Computed values

Calculations on ZrN in Pm-3m, no. 221 with DFT-r2SCAN yield a cell volume V (Z = 1) of 22.64 Å³.
Calculations on ZrSiC2 in P3m1, no. 156 with PET-OMat-S+D3(BJ) (machine-learned potential) yield a cell volume V of 369.0 Å³ and a number of formula units Z of 7.
Calculations on Ba2PCl in R-3m with r²SCAN+rVV10 yield a cell volume V (hexagonal axes, 12 atoms) of 417.4 Å³.
Calculations on Ni4Pt4CoFe3 in Pmm2, no. 25 with EAM (force field) yield a cell volume V of 144.3 Å³ and a number of atoms in the cell of 12.
Calculations on PtCoLa2C in P4/mmm, no. 123 with r²SCAN+rVV10 yield a cell volume V of 99.91 Å³ and a number of atoms in the cell of 5.
Calculations on beta-PrZnPO in R-3m with DFT-r2SCAN yield a cell volume V (hexagonal axes) of 434.9 Å³ and a number of atoms in the cell of 24.
Calculations on rock-salt TiN with DFT-PBE yield a cell volume V (Z = 4) of 76.66 Å³.
With r²SCAN+rVV10, we obtain for SbBN2 in R3m, no. 160 a cell volume V (hexagonal axes) of 126.3 Å³, a number of atoms in the cell of 12 and a volume per atom of 10.52 Å³.